[AMSET without the carriers' screening of phonons (r2SCAN's bands fitted to HSE06's, with spin-orbit coupling)] MoSI [F4̄3m], temperature: 900, bands: hse06, carriers: electrons, doping: 19: AMSET electron drift mobility at T = 900 K = 41 cm² V⁻¹ s⁻¹, second-best-axis μ_n at 900 K computed with AMSET = 41 cm² V⁻¹ s⁻¹, POP share of the total electron scattering rate at 900 K (pure crystal) = 66 %, 1/τ_POP (electrons, pure crystal, 900 K) = 32.1 per ps, electron mobility at n = 10¹⁹ cm⁻³ and 900 K (AMSET) = 27 cm² V⁻¹ s⁻¹, electrical conductivity at an electron concentration of 10¹⁹ cm⁻³ and 900 K (AMSET) = 43 S/cm